Computed values

According to DFT-HSE06, TiTaIrCo₅ (Pmm2) has a unit cell volume of 94.86 Å³, a number of atoms in the cell of 8 and a volume per atom of 11.86 Å³. At the PBE+U level, CsCo₂NbO₆ (Pmn2₁) shows a volume of the conventional unit cell (Z = 2) of 369.2 Å³. According to DFT-r2SCAN, CaPt₃P₂F₂ (C2/m) has a unit cell volume (32 atoms) of 554.6 Å³. According to DFT-r2SCAN, Sn₄As (R-3m) has a unit cell volume (hexagonal axes, 15 atoms) of 404.8 Å³. According to GFN1-xTB (tight binding), 3C-Ag has a conventional cell volume (4 atoms) of 75.68 Å³. At the r2SCAN+rVV10 level, Pd₅AlI₂ (I4/mmm) shows a volume of the unit cell of 324.0 Å³, a number of atoms in the cell of 16 and a volume per atom of 20.25 Å³. At the r2SCAN+SOC level, AlPS₂Se₂ (P1) shows a unit-cell volume of 149.2 Å³, a number of atoms in the cell of 6 and a volume per atom of 24.86 Å³. According to DFT-HSE06, Fe₂Co₄AlGaC₂ (I4/mmm) (remark: doubtful) has a unit-cell volume of 227.8 Å³, a number of formula units Z of 2 and a volume per atom of 11.39 Å³. At the DFT (LDA) level, zinc-blende AlP (F-43m) shows a unit-cell volume (Z = 4) of 160.3 Å³. According to r2SCAN+D3(BJ), MoW₃S₈ (Imm2) has a unit cell volume of 430.6 Å³ and a number of formula units Z of 2. According to GFN1-xTB (tight binding), W₂MoReS₈ (Pmm2) (remark: doubtful: it relaxed to a cell whose proportions differ from the given one's by over 8%) has a conventional cell volume (Z = 1) of 207.0 Å³. According to DFT-PBEsol, YbB₆ (Pm-3m) has a conventional cell volume (Z = 1) of 68.94 Å³.